DFT results

Compound & Symmetry & Functional & Result \\
\hline
Ba2InF7 & Pnma, no. 62 & r2SCAN meta-GGA & cell volume V 642.0 Å³; number of formula units Z 4 \\
BaSrW2O8 & I-4m2, no. 119 & LDA+U & cell volume V 411.7 Å³; number of formula units Z 2; volume per atom 17.15 Å³ \\
Ga4NP2As & Pmm2, no. 25 & r2SCAN meta-GGA & cell volume V 146.0 Å³; number of formula units Z 1; volume per atom 18.25 Å³ \\
zirconium monobromide (ZrBr) & C2/m, no. 12 & DFT (PBE) & cell volume V 834.6 Å³; number of formula units Z 16 \\
MgTa2O6 & P321 & r2SCAN meta-GGA & cell volume V 297.0 Å³; number of formula units Z 3 \\
YScZn2 & P4/mmm, no. 123 & DFT (PBEsol) & cell volume V (4 atoms) 79.43 Å³ \\
MgV4O8 & Cm, no. 8 & r2SCAN+U & cell volume V (Z = 2) 299.0 Å³ \\
HgPbS2 & P-4m2, no. 115 & PBE0 & cell volume V 122.5 Å³; number of formula units Z 1; volume per atom 30.63 Å³ \\
Fe4Co & Fmmm & EAM (force field) & cell volume V (20 atoms) 231.9 Å³; volume per atom 11.59 Å³ \\
KGeH3 & Pnma & r2SCAN meta-GGA & cell volume V (Z = 4) 334.8 Å³; volume per atom 16.74 Å³ \\
CuCrAsBr & R3m, no. 160 & DFT (PBE) & cell volume V (hexagonal axes, Z = 3) 247.8 Å³ \\
Cs2ThCl4IBr & Cm, no. 8 & DFT (PBEsol) & cell volume V (Z = 2) 658.0 Å³; volume per atom 36.56 Å³ \\
MgIn2Se4 & I-4 & r2SCAN+rVV10 & cell volume V 394.0 Å³; number of atoms in the cell 14; volume per atom 28.14 Å³ \\
Zn2GeSeS3 & Cm, no. 8 & PET-MAD-S 1.6+D3(BJ) (machine-learned potential) & cell volume V 301.9 Å³; number of atoms in the cell 14 \\
RbZn7Pd7TaF48 & R3, no. 146 & r2SCAN0 & cell volume V (hexagonal axes, 192 atoms) 2427 Å³ \\
CrMoN2 & P4/mmm, no. 123 & MACE-MPA-0 (machine-learned potential) & cell volume V 38.22 Å³; number of formula units Z 1 \\
BaMg3S4 & Pm-3m, no. 221 & DFT (PBEsol) & cell volume V 177.6 Å³; number of formula units Z 1 \\
AgBSe2 & C2/m, no. 12 & HISS & cell volume V 329.0 Å³; number of formula units Z 4 \\
ordered ZrGe0.5Si0.5O4 & Pmmm, no. 47 & rigid-ion Morse (force field) & cell volume V 132.4 Å³; number of atoms in the cell 12 \\
SrLa2Co3O9 & C2/c, no. 15 & r2SCAN+U & cell volume V 703.2 Å³; number of atoms in the cell 60 \\
C7H5Br2NO2 & P-1, no. 2 & rVV10 & cell volume V (34 atoms) 406.9 Å³ \\
chalcopyrite AgFeSe2 & I-42d, no. 122 & revPBE & cell volume V 400.0 Å³; number of atoms in the cell 16 \\
ordered Ba2ZnAs1.5P0.5 & Cm, no. 8 & r2SCAN meta-GGA & cell volume V 604.7 Å³; number of atoms in the cell 20; volume per atom 30.24 Å³ \\
Ba2CuO2ClBr & Fmm2, no. 42 & r2SCAN meta-GGA & cell volume V 590.6 Å³; number of atoms in the cell 28 \\